Computed values

We ran PBEsol on CrNbP (Pnma) and found that its total spin moment is 1.41 μB per formula unit.

When EuLiO9P3 (P-1) is calculated with r2SCAN, the total magnetization per formula unit is 7.0 μ_B.

When Hf3Co2Zn (P4/mmm) is calculated with r2SCAN, the total magnetic moment per formula unit is 0.00 μB.

We ran vdW-DF3-opt2 on CoCu2S4Sn (I-42m) (remark: in its own antiferromagnetic order) and found that its net magnetic moment is 0.00 μB/formula unit.

When Bi2Pr (P21/c) is calculated with r²SCAN+rVV10 (remark: 4f moments left out), the total spin moment is 0.00 μB/formula unit.

When CoRh2Sb (I4/mmm) is calculated with PBEsol, the total magnetic moment is 2.01 μB per formula unit.

We ran r²SCAN+U on Ca(VO)2(PO4)2·4H2O (P1) and found that its magnetic moment is 2.00 μB/formula unit.

We ran r²SCAN+U on Ca2CrO6Ru (P21/c) and found that its total spin moment is 0.00 μB/formula unit.

When HfO4Si (Cmcm) is calculated with r2SCAN, the net magnetic moment is 0.00 μB/formula unit.

When Mg4S3Te (P-6m2) is calculated with r²SCAN+rVV10, the magnetic moment per formula unit is 0.00 μB.

When MnPt4Ni3 (I4/mmm) is calculated with PBEsol (remark: doubtful), the total spin moment per formula unit is 5.57 μB.

We ran PBEsol+SOC on ITeV (P21/m) and found that its total magnetic moment is 2.0 μB/formula unit.

When BaO5Ti2 (Pnma) is calculated with r2SCAN, the total magnetic moment is 0.00 μB/formula unit.

When Ti2VO5 (C2/c) is calculated with r²SCAN+U, the magnetic moment per formula unit is 0.00 μB.

We ran r2SCAN on GaSn3Y2 (Amm2) and found that its total spin moment per formula unit is 0.00 μB.

We ran r²SCAN+D4 on Hf3Po2Ti (P4mm) and found that its total magnetic moment is 0.00 μB per formula unit.